Simulation summary

Ba10K2Si4O19 (space group P4/m), O self-interstitial
functional: r2SCAN
remark: may include the filling of a band
binding energy Eb of one inserted O atom: 0.74 eV